DFT results

[MACE-MPA-0 (machine-learned potential)] Ag7 Pd1 in Pmm2, orthorhombic: conventional cell volume (8 atoms) = 141.0 Å³